DFT results

DFT-r2SCAN gives rhombohedral BaCaRu₂O₈ (R3̄) a minimum ruthenium–oxygen bond distance d_min of 1.77 Å, a minimum calcium–oxygen bond distance d_min of 2.35 Å and a minimum barium–oxygen bond distance d_min of 2.92 Å.

r2SCAN with spin–orbit coupling predicts that tetragonal LaCoNiSi₂ (I4̄m2) has a cobalt orbital moment m_orb for S ∥ c of 0.049 Bohr magnetons, a nickel orbital moment m_orb for S ∥ c of 0.020 Bohr magnetons, a local orbital moment on Co for spin quantisation along the a axis of 0.048 Bohr magnetons and a local orbital moment on Ni for spin quantisation along the a axis of 0.008 Bohr magnetons.